| Compound | Symmetry | Functional | Softest zone-centre optic mode frequency (r²SCAN+U, negative when imaginary) [cm^-1] | r2SCAN+U wavenumber of the highest optical mode at Γ excluding the non-analytical term [cm^-1] | Lowest phonon frequency at cell-doubling wave vectors (r2SCAN+U, negative if imaginary) [cm^-1] | Wavenumber of the largest imaginary mode at the r²SCAN+U level (written as negative, 0 if absent) [cm^-1] | Maximum phonon frequency (r2SCAN+U) [cm^-1] |
|---|---|---|---|---|---|---|---|
| NbV3O8 | Cmmm | r2SCAN+U, harmonic | -196 | 809 | -133 | -196 | 817 |